At the r2SCAN+D3(BJ) level, Sn<sub>2</sub>HfS<sub>4</sub>Se<sub>2</sub> (Cm) shows a volume of the conventional unit cell of 433.8 Å³ and a number of formula units Z of 2.
According to PBE, Ga<sub>2</sub>PAs (P3m1) has a volume of the conventional unit cell of 89.80 Å³ and a number of atoms in the cell of 4.
According to SevenNet-l3i5 (machine-learned potential), Sr<sub>2</sub>GeCrO<sub>6</sub> (P-3m1) has a volume of the conventional unit cell (10 atoms) of 130.6 Å³.
According to r²SCAN, half-Heusler SnPdZr has a volume of the conventional unit cell of 256.9 Å³ and a number of atoms in the cell of 12.
At the PBEsol level, Al<sub>2</sub>Ru<sub>3</sub>W (Cmmm) shows a volume of the conventional unit cell (Z = 2) of 165.0 Å³ and a volume per atom of 13.75 Å³.
According to r²SCAN, TaIr3Al2 (P4/mmm) has a volume of the conventional unit cell of 85.17 Å³, a number of formula units Z of 1 and a volume per atom of 14.20 Å³.
At the PBE level, NiCoGe (P3m1) shows a volume of the conventional unit cell of 70.54 Å³ and a number of formula units Z of 2.
At the PBEsol level, SnMg<sub>4</sub>Te<sub>5</sub> (I4/mmm) shows a volume of the conventional unit cell of 539.6 Å³, a number of atoms in the cell of 20 and a volume per atom of 26.98 Å³.